Computed values

DFT (r2SCAN) predicts that Mg2CuInS4 (magnesium copper indium sulfide) (space group I-42m) (remark: doubtful) has an orientationally averaged effective hole mass (harmonic average) of 0.819 mₑ.
DFT (r2SCAN) predicts that the Ca-Pd-Bi compound CaPd2Bi2 (space group P2_1/m) has a hyperbolic spectral bandwidth Δ(ħω) of 0.00 eV and an average interband contribution to Im(ε) in the 800–2500 nm range of 32.
hybrid DFT (HSE06) predicts that Rb2Mg3NbF12 (rubidium magnesium niobium fluoride) (space group R-3m) has a computed minimum vertical gap between the valence and conduction bands of 2.62 eV.
DFT (r2SCAN) predicts that ZrTiAgAu (space group P4mm) has an abs(CQ) for Ti of 10.4 MHz, a highest Ti NQR frequency of 2.23 MHz, a zz component of the Ag electric-field-gradient tensor in its principal axis system of -4.97 ×10²¹ V/m² and an EFG asymmetry parameter η at the Ag site of 0.00.
DFT (r2SCAN) gives Ti6CN5 (space group C2/m) a Ti 3d partial density of states at the Fermi level per eV per Ti atom of 0.58, a C 2p partial density of states at the Fermi level per eV per C atom of 0.068 and a N 2p partial density of states at the Fermi level per eV per N atom of 0.096.
r²SCAN and HSE06 predicts that PtVO4 (platinum vanadium oxide) (space group I4_1md) has a piezoelectric stress coefficient e33 maximized over crystal orientation of 0.58 C/m², an effective d33 along the optimum direction of 2.2 pC/N, a largest shear component of the piezoelectric strain tensor of 2.6 pC/N, a magnitude of the hydrostatic piezoelectric coefficient dh of 0.6 pC/N, a highest longitudinal piezoelectric coefficient g of 14.6 mV m/N and a largest squared thickness coupling factor of 0.4 %.
r²SCAN with HSE06 band edges gives the B_C defect in Cs2PtC2 (cesium platinum carbide) (space group P-3m1) (in the growth that favours it most) (remark: further charges may be stable) an energy of defect formation with the Fermi level at the gap centre of 1.50 eV.
DFT (PBEsol) gives Ba2Rh2Sn (space group Immm) a room-temperature resistivity of 99 μΩ-cm.